We ran PBEsol on TaNbC<sub>2</sub> (space group R-3m) and found that its conventional cell volume (hexagonal axes) is 131.9 Å³ and its number of formula units Z is 3.